Computed values

At the r²SCAN level, monoclinic S2SbTi in C2/c shows a Ti 3d projected DOS at the Fermi level (states/eV per Ti atom) of 1.18, a Sb 5s projected DOS at the Fermi level (states/eV per Sb atom) of 0.045, a Sb 5p projected DOS at the Fermi level (states/eV per Sb atom) of 0.46 and a S 3p projected DOS at the Fermi level (states/eV per S atom) of 0.11.

According to PBEsol, hexagonal intermetallic YAu in P6_3/mmc (remark: doubtful) has a mean Fermi velocity ⟨v_F⟩ of 4.936 10⁵ m/s.